* Cu3TeF8 (C222): SevenNet-0 (machine-learned potential) (remark: doubtful: it relaxed to a cell whose proportions differ from the given one's by over 8%; without LO-TO splitting) ω_max(Γ) 420 cm^-1
* CaFePtSi2 (I-4m2): DFT (r2SCAN) (remark: without LO-TO splitting) ω_max(Γ) 411 cm^-1
* CsLuSe2 (P6_3/mmc): r²SCAN+D3(BJ)-ATM (remark: without LO-TO splitting) ω_max(Γ) 199 cm^-1
* CsNaCdTe2 (I-4m2): DFT-PBEsol (remark: without LO-TO splitting) ω_max(Γ) 207 cm^-1
* EuHBr (P4/nmm): DFT (r2SCAN) (remark: without LO-TO splitting) ω_max(Γ) 936 cm^-1
* Tl2AsF5 (I4mm): hybrid DFT (HSE06) (remark: without LO-TO splitting) ω_max(Γ) 622 cm^-1
* ordered Pb2CdSe2.5Te0.5 (P-3m1), ε_biax = -0.75% in the (0001) plane: PET-MAD-S 1.6 (machine-learned potential) (remark: without LO-TO splitting) ω_max(Γ) 157 cm^-1
* Bi(TeO3)F (Pca2_1): DFT (r2SCAN) (remark: without LO-TO splitting) ω_max(Γ) 741 cm^-1
* HfNbSe2Te2 (P-3m1): r²SCAN+D3(BJ) (remark: without LO-TO splitting) ω_max(Γ) 276 cm^-1
* LiCuHfBr6 (R3), +2.25% shear strain between [1-100] and [0001]: PET-OMat-S+D3(BJ) (machine-learned potential) (remark: without LO-TO splitting) ω_max(Γ) 258 cm^-1
* Cr2O5 (Pmmn): r²SCAN+U+rVV10 (remark: without LO-TO splitting) ω_max(Γ) 1091 cm^-1
* LiSnCl3 (Pm): DFT-PBEsol (remark: without LO-TO splitting) ω_max(Γ) 354 cm^-1
* HfSc3Ta4Ga4 (I4mm), ε_[100] = -4.5%, uniaxial: SevenNet-0 (machine-learned potential) (remark: without LO-TO splitting) ω_max(Γ) 243 cm^-1
* D1a WNi4, uniaxially strained by +2.4% along [110], zero transverse strain: MEAM (force field) (remark: without LO-TO splitting) ω_max(Γ) 295 cm^-1
* ordered In0.5Ga0.5P0.5As0.5 (R3m): DFT-PBEsol (remark: without LO-TO splitting) ω_max(Γ) 351 cm^-1
* F (Cmce), at 1 GPa: DFT (LDA) (remark: without LO-TO splitting) ω_max(Γ) 955 cm^-1
* Ba2WN3 (P-1): DFT (r2SCAN) (remark: without LO-TO splitting) ω_max(Γ) 876 cm^-1
* BaGeB2Se6 (P1): DFT (r2SCAN) (remark: without LO-TO splitting) ω_max(Γ) 622 cm^-1
* AlGaSnI6 (R3), ε_[1-100] = +1%, uniaxial: r²SCAN+D3(BJ) (remark: without LO-TO splitting) ω_max(Γ) 375 cm^-1
* Hf2ScN (P6_3/mmc), ε_[11-20] = +2.4%, uniaxial: DFT-PBEsol (remark: without LO-TO splitting) ω_max(Γ) 508 cm^-1
* Ti3MoIr2 (Cmmm), +1% biaxial strain in the (001) plane: DFT-PBEsol (remark: without LO-TO splitting) ω_max(Γ) 290 cm^-1
* BaMg2Bi2O8 (R-3): PET-OMat-S+D3(BJ) (machine-learned potential) (remark: without LO-TO splitting) ω_max(Γ) 645 cm^-1
* CdZn2STe2 (I-4m2), +3% uniaxial strain along [001]: DFT-PBEsol (remark: without LO-TO splitting) ω_max(Γ) 257 cm^-1
* ordered LiTa0.125Nb0.875O3 (R3): DFT (r2SCAN) (remark: without LO-TO splitting) ω_max(Γ) 893 cm^-1